When Co7Ti2 (Fmmm) is calculated with PBEsol+DMFT, the electronic heat capacity coefficient γ is 80.154 mJ/(mol K²).